Computed values

At the SevenNet-0 (machine-learned potential) level, Cr3ReFe2Al2 (Fmmm) shows a unit cell volume of 389.7 Å³ and a number of atoms in the cell of 32.
At the Stillinger-Weber (force field) level, Cd2Hg2SeTe3 (P1) shows a volume of the conventional unit cell of 517.1 Å³ and a number of formula units Z of 2.
At the PBE level, hexagonal vanadium disilicide shows a unit-cell volume (9 atoms) of 114.9 Å³.
At the r2SCAN level, ZnZrN (P3m1) shows a cell volume (6 atoms) of 88.38 Å³.
At the HSE06 level, rhombohedral perovskite BiAlO3 shows a unit cell volume (hexagonal axes) of 333.0 Å³, a number of formula units Z of 6 and a volume per atom of 11.10 Å³.
According to MACE-MPA-0 (machine-learned potential), FePt2Ag (C2/m) has a unit cell volume of 122.1 Å³ and a number of atoms in the cell of 8.
At the r2SCAN level, In7AlAs6Sb2 (Pm) shows a cell volume of 469.8 Å³ and a number of formula units Z of 1.
According to r2SCAN, rock-salt scandium monosulphide has a cell volume of 141.3 Å³ and a number of formula units Z of 4.
At the PBEsol level, PdNi2 (C2/c) shows a volume of the conventional unit cell of 143.1 Å³ and a number of atoms in the cell of 12.
According to r2SCAN, HfMn2Ag3 (P4/mmm) has a unit cell volume of 104.8 Å³ and a number of atoms in the cell of 6.
At the PBEsol level, WRu8 (I4/mmm) shows a unit cell volume of 245.5 Å³ and a number of atoms in the cell of 18.
According to EAM (force field), Pd3Cu2 (P4/mmm) has a cell volume (Z = 2) of 137.2 Å³.
At the r2SCAN level, Ca3La2Ge3 (P63/mcm) shows a unit cell volume of 480.2 Å³ and a number of atoms in the cell of 16.
According to r²SCAN+rVV10, C3H7N3O4S (P21/c) has a cell volume V (Z = 4) of 650.9 Å³.
According to PBE, NdFe4B4 (P42/n) has a unit cell volume of 189.2 Å³ and a number of atoms in the cell of 18.
According to SevenNet-l3i5+D3(BJ) (machine-learned potential), Al4As3Sb (Cm) has a volume of the unit cell of 782.8 Å³ and a number of atoms in the cell of 32.
At the PBEsol level, AlW3 (R-3m) shows a conventional cell volume (hexagonal axes, 36 atoms) of 558.4 Å³.
According to LDA, zinc-blende CdTe (F-43m) has a volume of the unit cell (Z = 4) of 263.2 Å³.
At the revTPSS level, antifluorite disodium telluride shows a conventional cell volume (Z = 4) of 394.4 Å³.
At the r2SCAN level, LaMgZnNbN4 (P1) shows a conventional cell volume of 341.0 Å³ and a number of formula units Z of 3.
At the r2SCAN level, Ni3RhSe8 (R-3) shows a cell volume (hexagonal axes) of 653.8 Å³ and a number of atoms in the cell of 36.
According to HSE06, Ba2HfO4 (I4/mmm) has a unit-cell volume of 233.4 Å³ and a number of atoms in the cell of 14.
At the r²SCAN+rVV10 level, BeSn3RuF4 (P-43m) shows a conventional cell volume of 149.3 Å³ and a number of formula units Z of 1.
According to SevenNet-l3i5 (machine-learned potential), Ba2Ag2Al2Ga3Sn (C2) has a volume of the unit cell (20 atoms) of 494.2 Å³.